We ran r2SCAN+rVV10 on C14H9ClN4O2 (P21) and found that its electron mass parallel to the b-axis is 8.2 m_e.
We ran r2SCAN with hybrid band edges on the GaN/amorphous Ti0.6Hf0.4O2 interface (remark: a learned potential made the glass) and found that its valence-band offset ΔEv (barrier for holes from GaN into Ti0.6Hf0.4O2) is 0.936 eV.
We ran mTASK on orthorhombic Al3Ag (Pmmn) and found that its average DOS within approximately ±0.2 eV of the Fermi level is 0.246 states/eV per atom.
We ran r²SCAN on triclinic Pb15Zr16O48Te (P1) and found that its bulk modulus B0 is 94 GPa.